r²SCAN predicts that Cu2 Er1 Ga1 O7 Sr2 (space group Ima2, orthorhombic) has a Néel temperature excluding 4f moments of 231 K, a molecular-field ordering temperature without the contribution of the 4f moments of 389 K, a θ_CW without 4f moments of -318 K, a magnon bandwidth of 439 meV and a highest magnon speed of 140 km/s.